cubic Nd2Pt2O7 (Fd-3m) / r2SCAN + spin-orbit coupling (remark: The undoped crystal's own electrons and holes change the coefficient by 10 μV/K or more up to 10¹⁸ per cm³ at 900 K, and the second set's often at heavier doping and lower temperature too. Those values hang on the gap, and on giving electrons and holes the same relaxation time. r2SCAN usually makes a gap too narrow. In the DFT code and without spin-orbit coupling, HSE06 gives these bands a gap of 2.67 eV; The holes are so heavy that they may hop rather than move in bands, which the calculation assumes) / 900 K thermoelectric power (TEP) without doping -617 μV K⁻¹
Sr2Ag6ZnIn (C2/m) / DFT-r2SCAN / reflectance (λ = 450 nm) 72 % / reflectance (λ = 550 nm) 75 % / reflectance (λ = 633 nm) 72 % / reflectance (λ = 650 nm) 72 %
monoclinic ZrSn2S4Se2 (Cm), +1.5% biaxial strain in (010), no Poisson relaxation / r2SCAN50 / computed minimum vertical band gap 4.066 eV
tetragonal Hf5MnSn2 (I4/mcm) / DFT-r2SCAN / avg. Bader charge (Hf) 1.02 e / avg. Bader charge (Mn) -1.71 e / avg. Bader charge (Sn) -1.70 e
rhombohedral Mg2Pt3Al2 (R-3m) / DFT-r2SCAN / plasma frequency 5.37 eV / root-mean-square Fermi velocity 9.44 ×10⁵ m/s / resistivity–mean free path product (ρλ) 16.7 ×10⁻¹⁶ Ω m² / ωp,min 1.85 eV / ωp,max 6.45 eV / ρ0λ along the best axis 11.7 ×10⁻¹⁶ Ω m²
orthorhombic ZnBeSe2 (Pmn21), hole carriers / r2SCAN + spin-orbit coupling / S (300 K, doping 1e+18 cm⁻³) 447 μV K⁻¹ / S (300 K, doping 1e+19 cm⁻³) 255 μV K⁻¹ / S (300 K, doping 1e+20 cm⁻³) 100 μV K⁻¹ / S (300 K, doping 1e+21 cm⁻³) 38 μV K⁻¹
tetragonal Ti5ZnAl4 (P4/mmm) / DFT-r2SCAN / μ_0M_s 0.14 T / spin polarisation at the Fermi level -1 %
Cu2ZnSnS4 (Pmn21), electrons / r2SCAN + spin-orbit coupling (remark: The undoped crystal's own electrons and holes change the coefficient by 10 μV/K or more up to 10¹⁸ per cm³ at 600 K and up to 10¹⁹ at 900 K, and the second set's often at heavier doping and lower temperature too. Those values hang on the gap, and on giving electrons and holes the same relaxation time. r2SCAN usually makes a gap too narrow. HSE06 gives these bands a gap of 1.22 eV) / maximum PF/τ at 300 K 1.3 ×10¹⁰ W/(m K² s) / maximum PF/τ at 600 K 8.0 ×10¹⁰ W/(m K² s) / maximum PF/τ at 900 K 17 ×10¹⁰ W/(m K² s)